r2SCAN shifted to the HSE06 gap run on AgInF4 (P21/c) finished: calculated onset above band gap = 0.90 eV, onset of direct absorption at 10 per μm = 6.64 eV, direct absorption at 589 nm = 0.00 per μm, efficiency of an ideal solar cell 0.5 μm thick by direct absorption = 2.4 %
HSE06 run on orthorhombic NbScB3 (Cmcm, No. 63), (001) surface, t_film = 6.2 Å finished: density of states within about 0.2 eV of the Fermi level = 0.371 states/eV per atom
r2SCAN+rVV10 run on monoclinic SnAg2Se2 (C2/c, No. 15) finished: absorption of a small sphere in water (400 to 700 nm) = 14 μm²/μm³, absorption of a small sphere in water (700 to 1350 nm) = 1.8 μm²/μm³
r²SCAN run on monoclinic Pt4Rh3Ni2 (C2/m, No. 12) finished: mean Bader charge (Ni) = 0.42 e, mean Bader charge (Rh) = 0.12 e, mean Bader charge (Pt) = -0.30 e